formula; space group; functional; cell volume V (hexagonal axes) [Å³]; number of atoms in the cell
rhombohedral Sc4Pt3; R-3; r2SCAN meta-GGA; 787.9; 42